First-principles data

1. Mg3Sn2Te5 (space group C2/m): r²SCAN lowest optical phonon at the zone centre (negative if imaginary) 49.78 cm⁻¹
2. HgMg2Te3 (space group Imm2): SG4 lowest optical phonon at the zone centre (negative if imaginary) 28.53 cm⁻¹
3. MgPd3Pt2 (space group P-3m1), on the lattice of MgPd3Ag2: r²SCAN lowest optical phonon at the zone centre (negative if imaginary) 71.22 cm⁻¹
4. orthorhombic tungsten diphosphide, -1% isotropic strain within the (100) plane: PBEsol lowest optical phonon at the zone centre (negative if imaginary) 167.2 cm⁻¹
5. ordered GaP0.2As0.6Sb0.2 (space group R3m), under uniaxial strain of +1.5% in the [11-20] direction: PET-OMat-S (machine-learned potential) lowest optical phonon at the zone centre (negative if imaginary) 38.47 cm⁻¹
6. NbCu3 (space group Pm-3m): WC lowest optical phonon at the zone centre (negative if imaginary) 95.34 cm⁻¹
7. ordered PbS0.2Se0.8 (space group R3m), cell parameters taken from Hg5SSe4: r²SCAN lowest optical phonon at the zone centre (negative if imaginary) -50.77 cm⁻¹
8. Tl2HgTe2 (space group P21/m): PBEsol lowest optical phonon at the zone centre (negative if imaginary) 10.51 cm⁻¹
9. K3Ag3P2 (space group R-3m): r²SCAN lowest optical phonon at the zone centre (negative if imaginary) 66.31 cm⁻¹, mean electronic relative permittivity 6.823, long-wavelength refractive index (mean over directions) 2.612
10. RbNa4CuO2Se (space group P4/mmm): r²SCAN+D3(BJ) lowest optical phonon at the zone centre (negative if imaginary) 61.79 cm⁻¹, mean electronic relative permittivity 3.397, long-wavelength refractive index (mean over directions) 1.843
11. Hf3S4Te2 (space group C2/m), -1% isotropic strain within the (100) plane: r²SCAN+D3(BJ) lowest optical phonon at the zone centre (negative if imaginary) 17.27 cm⁻¹
12. TiSiC2 (space group P-4m2): PET-OMAD-S (machine-learned potential) lowest optical phonon at the zone centre (negative if imaginary) 250.6 cm⁻¹, mean lattice thermal conductivity at 300 K 87.31 W/(m K), lattice thermal conductivity across the c axis at 300 K 102.8 W/(m K), lattice thermal conductivity along the c axis at 300 K 56.33 W/(m K), mean lattice thermal conductivity at 300 K with a single isotope of each element 95.28 W/(m K)
13. Li2Ga (space group Cmcm), +2% uniaxial strain along [010], other dimensions held: HSE06 lowest optical phonon at the zone centre (negative if imaginary) 78.36 cm⁻¹
14. Co4Pd5 (space group I4/mmm): PBEsol lowest optical phonon at the zone centre (negative if imaginary) 104.3 cm⁻¹
15. MoSiB4 (space group P6/mmm): MACE-MPA-0 (machine-learned potential) lowest optical phonon at the zone centre (negative if imaginary) -235.9 cm⁻¹
16. Fr2NbOF5 (space group I4mm), -1.5% uniaxial strain along [100]: r²SCAN lowest optical phonon at the zone centre (negative if imaginary) 39.99 cm⁻¹, mean electronic relative permittivity 2.238, long-wavelength refractive index (mean over directions) 1.496
17. ordered InP0.75As0.25 (space group P3m1), under uniaxial strain of +1.6% in the [0001] direction: PET-MAD-S 1.6 (machine-learned potential) lowest optical phonon at the zone centre (negative if imaginary) 42.23 cm⁻¹
18. BaHg2 (space group Imma): HSE06 lowest optical phonon at the zone centre (negative if imaginary) 13.34 cm⁻¹
19. ordered Mg0.5Hg0.5Se (space group P3m1): r²SCAN lowest optical phonon at the zone centre (negative if imaginary) 18.79 cm⁻¹
20. Cs3NaSe (space group Pm-3m): SOGGA lowest optical phonon at the zone centre (negative if imaginary) 22.25 cm⁻¹, birefringence (extraordinary less ordinary index) 0.000
21. RbC2O2 (space group C2/m), cell parameters taken from CsC2O2: r²SCAN lowest optical phonon at the zone centre (negative if imaginary) 42.47 cm⁻¹, mean electronic relative permittivity 2.381, long-wavelength refractive index (mean over directions) 1.543
22. FeB-type titanium monosilicide (space group Pnma), (001) biaxial strain, ε_∥ = +1%, ε_⊥ = 0: SevenNet-l3i5 (machine-learned potential) lowest optical phonon at the zone centre (negative if imaginary) 156.2 cm⁻¹
23. ordered Ba2NCl0.5I0.5 (space group R-3m): PET-OMat-S (machine-learned potential) lowest optical phonon at the zone centre (negative if imaginary) 26.69 cm⁻¹
24. GaAlAsBi (space group P3m1): PET-OMAD-S (machine-learned potential) (remark: metallic, and in good metals electrons carry most of the heat; the lattice part leaves out scattering by electrons, so may be too high) lowest optical phonon at the zone centre (negative if imaginary) 26.38 cm⁻¹, mean lattice thermal conductivity at 300 K 3.116 W/(m K), lattice thermal conductivity across the c axis at 300 K 3.761 W/(m K), lattice thermal conductivity along the c axis at 300 K 1.825 W/(m K), mean lattice thermal conductivity at 300 K with a single isotope of each element 3.126 W/(m K)
25. lacunar spinel V4GeSe8 (space group F-43m): PBEsol lowest optical phonon at the zone centre (negative if imaginary) 68.13 cm⁻¹
26. Bi6WO12 (space group R-3), +3% shear, axes [1-100] and [11-20]: r²SCAN lowest optical phonon at the zone centre (negative if imaginary) 62.26 cm⁻¹, mean electronic relative permittivity 6.023, long-wavelength refractive index (mean over directions) 2.454
27. Ag2InF5 (space group Immm): PET-MAD-S 1.6 (machine-learned potential) lowest optical phonon at the zone centre (negative if imaginary) 67.13 cm⁻¹
28. InAl2As2P (space group P3m1): SevenNet-0 (machine-learned potential) lowest optical phonon at the zone centre (negative if imaginary) 54.74 cm⁻¹
29. platinous sulfide (PtS) (space group P42/m), -4.5% [110] uniaxial strain, lateral dimensions fixed: PET-MAD-S 1.6 (machine-learned potential) lowest optical phonon at the zone centre (negative if imaginary) 86.39 cm⁻¹
30. GaB3N2P2 (space group Pm): PET-MAD-S 1.6 (machine-learned potential) lowest optical phonon at the zone centre (negative if imaginary) 58.15 cm⁻¹
31. CsScO2 (space group P63/mmc), cell parameters taken from CsLuO2: r²SCAN lowest optical phonon at the zone centre (negative if imaginary) 30.94 cm⁻¹
32. Cs2AcLaSeS3 (space group Pm): PBEsol lowest optical phonon at the zone centre (negative if imaginary) 43.47 cm⁻¹, mean electronic relative permittivity 4.928, long-wavelength refractive index (mean over directions) 2.220